First-principles data

Im3̄m W (110)/Imma Ca₃GeO (110); r²SCAN+rVV10 (remark: this method failed a lab check: work of separation); ideal work of separation: 2.56 J/m^2
P3̄m1 Li₂CeP₂ (0001)/F4̄3m GaAs (111)B; r²SCAN+rVV10; ideal work of separation: 1.10 J/m^2; shortest nearest-neighbour distance across the interface: 2.45 Å; interface dipole: -2.27 eV